{"compound": "GeTa2O6", "space_group": "Cc", "system": "holes", "method": "HSE06+SOC", "(S²σ/τ)_max at T = 300 K [×10¹⁰ W/(m K² s)]": 8.3, "(S²σ/τ)_max at T = 600 K [×10¹⁰ W/(m K² s)]": 14, "(S²σ/τ)_max at T = 900 K [×10¹⁰ W/(m K² s)]": 17}
{"compound": "Cu2InGaTe4", "space_group": "I-4", "system": "CB electrons", "method": "HSE06+SOC", "(S²σ/τ)_max at T = 300 K subject to abs(S) ≥ 100 μV/K [×10¹⁰ W/(m K² s)]": 1.4, "(S²σ/τ)_max at T = 600 K subject to abs(S) ≥ 100 μV/K [×10¹⁰ W/(m K² s)]": 30}
{"compound": "rock-salt gallium nitride", "system": "holes", "method": "HSE06+SOC", "(S²σ/τ)_max at T = 300 K [×10¹⁰ W/(m K² s)]": 95, "(S²σ/τ)_max at T = 600 K [×10¹⁰ W/(m K² s)]": 230, "(S²σ/τ)_max at T = 900 K [×10¹⁰ W/(m K² s)]": 320}
{"compound": "K4CdAs2", "space_group": "R-3m", "system": "holes", "method": "r²SCAN+SOC", "remark": "The undoped crystal's own electrons and holes change the coefficient by 10 μV/K or more up to 10¹⁹ per cm³ at 900 K, and the second set's often at heavier doping and lower temperature too. Those values, of which some even have their sign reversed, hang on the gap, and on giving electrons and holes the same relaxation time. r2SCAN usually makes a gap too narrow. HSE06 gives these bands a gap of 1.28 eV", "(S²σ/τ)_max at T = 300 K [×10¹⁰ W/(m K² s)]": 15, "(S²σ/τ)_max at T = 600 K [×10¹⁰ W/(m K² s)]": 15, "(S²σ/τ)_max at T = 900 K [×10¹⁰ W/(m K² s)]": 15}